| Formula | Symmetry | Case | Functional | Remark | Result |
|---|---|---|---|---|---|
| Ca₄Al₂Si₂O₁₁ | C2 | mobile electrons | HSE06 + SOC | - | Seebeck coefficient at 600 K (doping 1e+18 per cm³) -487 μV/K; Seebeck coefficient at 600 K (doping 1e+19 per cm³) -292 μV/K; Seebeck coefficient at 600 K (doping 1e+20 per cm³) -122 μV/K |
| PtSnS₄ | P2/m | mobile electrons | HSE06 + SOC | - | Seebeck coefficient at 600 K (doping 1e+18 per cm³) -681 μV/K; Seebeck coefficient at 600 K (doping 1e+19 per cm³) -484 μV/K; Seebeck coefficient at 600 K (doping 1e+20 per cm³) -292 μV/K; Seebeck coefficient at 600 K (doping 1e+21 per cm³) -133 μV/K |
| alpha-arsenic triselenide | - | hole transport | r2SCAN + SOC | - | Seebeck coefficient at 600 K (doping 1e+18 per cm³) 644 μV/K; Seebeck coefficient at 600 K (doping 1e+19 per cm³) 446 μV/K; Seebeck coefficient at 600 K (doping 1e+20 per cm³) 251 μV/K; Seebeck coefficient at 600 K (doping 1e+21 per cm³) 85 μV/K |
| Ca₆Se₅S | C2/m | mobile electrons | HSE06 + SOC | - | Seebeck coefficient at 600 K (doping 1e+18 per cm³) -579 μV/K; Seebeck coefficient at 600 K (doping 1e+19 per cm³) -382 μV/K; Seebeck coefficient at 600 K (doping 1e+20 per cm³) -193 μV/K; Seebeck coefficient at 600 K (doping 1e+21 per cm³) -54 μV/K |
| ThGeS | I4/mmm | hole transport | r2SCAN + SOC | The undoped crystal's own electrons and holes change the coefficient by 10 μV/K or more up to 10²¹ per cm³ at 300 K, up to 10²¹ at 600 K and up to 10²¹ at 900 K, and the second set's often at heavier doping and lower temperature too. Those values hang on the overlap, and on giving electrons and holes the same relaxation time. r2SCAN can close a real gap. HSE06 gives these bands no gap | Seebeck coefficient at 600 K (doping 1e+19 per cm³) 53 μV/K; Seebeck coefficient at 600 K (doping 1e+20 per cm³) 50 μV/K |
| Sr₃P₆O₆N₈ | P3̄ | hole transport | HSE06 + SOC | - | Seebeck coefficient at 600 K (doping 1e+18 per cm³) 668 μV/K; Seebeck coefficient at 600 K (doping 1e+19 per cm³) 470 μV/K; Seebeck coefficient at 600 K (doping 1e+20 per cm³) 271 μV/K; Seebeck coefficient at 600 K (doping 1e+21 per cm³) 83 μV/K |
| Zn₂InAsO₆ | C2/c | mobile electrons | r2SCAN + SOC | - | Seebeck coefficient at 600 K (doping 1e+18 per cm³) -401 μV/K; Seebeck coefficient at 600 K (doping 1e+19 per cm³) -211 μV/K; Seebeck coefficient at 600 K (doping 1e+20 per cm³) -70 μV/K |
| MgSeO₃ (magnesium selenite) | Pnma | mobile electrons | HSE06 + SOC | - | Seebeck coefficient at 600 K (doping 1e+18 per cm³) -707 μV/K; Seebeck coefficient at 600 K (doping 1e+19 per cm³) -508 μV/K; Seebeck coefficient at 600 K (doping 1e+20 per cm³) -311 μV/K; Seebeck coefficient at 600 K (doping 1e+21 per cm³) -126 μV/K |
| BaSrAs₆ | Cm | hole transport | r2SCAN + SOC | The undoped crystal's own electrons and holes change the coefficient by 10 μV/K or more up to 10²⁰ per cm³ at 300 K, up to 10²⁰ at 600 K and up to 10²⁰ at 900 K, and the second set's often at heavier doping and lower temperature too. Those values, of which some even have their sign reversed, hang on the overlap, and on giving electrons and holes the same relaxation time. r2SCAN can close a real gap. HSE06 gives these bands a gap of 0.03 eV | Seebeck coefficient at 600 K (doping 1e+18 per cm³) 3 μV/K; Seebeck coefficient at 600 K (doping 1e+19 per cm³) 6 μV/K; Seebeck coefficient at 600 K (doping 1e+20 per cm³) 27 μV/K; Seebeck coefficient at 600 K (doping 1e+21 per cm³) 22 μV/K |
| Sr(H₂PO₂)₂ (strontium hypophosphite) | C2/c | hole transport | HSE06 + SOC | - | Seebeck coefficient at 600 K (doping 1e+18 per cm³) 780 μV/K; Seebeck coefficient at 600 K (doping 1e+19 per cm³) 581 μV/K; Seebeck coefficient at 600 K (doping 1e+20 per cm³) 384 μV/K; Seebeck coefficient at 600 K (doping 1e+21 per cm³) 192 μV/K |
| Cu₂AlBS₄ | I4̄ | mobile electrons | r2SCAN + SOC | - | Seebeck coefficient at 600 K (doping 1e+18 per cm³) -505 μV/K; Seebeck coefficient at 600 K (doping 1e+19 per cm³) -311 μV/K; Seebeck coefficient at 600 K (doping 1e+20 per cm³) -152 μV/K; Seebeck coefficient at 600 K (doping 1e+21 per cm³) -87 μV/K |
| HfZr₃O₈ | P1 | hole transport | HSE06 + SOC | - | Seebeck coefficient at 600 K (doping 1e+18 per cm³) 752 μV/K; Seebeck coefficient at 600 K (doping 1e+19 per cm³) 554 μV/K; Seebeck coefficient at 600 K (doping 1e+20 per cm³) 360 μV/K; Seebeck coefficient at 600 K (doping 1e+21 per cm³) 189 μV/K |
| Sr₂MgBiSb | Cmc2₁ | hole transport | HSE06 + SOC | - | Seebeck coefficient at 600 K (doping 1e+18 per cm³) 555 μV/K; Seebeck coefficient at 600 K (doping 1e+19 per cm³) 359 μV/K; Seebeck coefficient at 600 K (doping 1e+20 per cm³) 175 μV/K; Seebeck coefficient at 600 K (doping 1e+21 per cm³) 40 μV/K |
| MgHfWO₆ | P4₂nm | hole transport | HSE06 + SOC | - | Seebeck coefficient at 600 K (doping 1e+18 per cm³) 670 μV/K; Seebeck coefficient at 600 K (doping 1e+19 per cm³) 472 μV/K; Seebeck coefficient at 600 K (doping 1e+20 per cm³) 277 μV/K; Seebeck coefficient at 600 K (doping 1e+21 per cm³) 106 μV/K |
| Ba3(BO3)As | P63/mmc | electrons | HSE06 + SOC | - | Seebeck coefficient at 600 K (doping 1e+18 per cm³) -684 μV/K; Seebeck coefficient at 600 K (doping 1e+19 per cm³) -486 μV/K; Seebeck coefficient at 600 K (doping 1e+20 per cm³) -293 μV/K; Seebeck coefficient at 600 K (doping 1e+21 per cm³) -133 μV/K |
| GaAl₂N₃ | Cc | mobile electrons | HSE06 + SOC | - | Seebeck coefficient at 600 K (doping 1e+18 per cm³) -564 μV/K; Seebeck coefficient at 600 K (doping 1e+19 per cm³) -368 μV/K; Seebeck coefficient at 600 K (doping 1e+20 per cm³) -185 μV/K; Seebeck coefficient at 600 K (doping 1e+21 per cm³) -57 μV/K |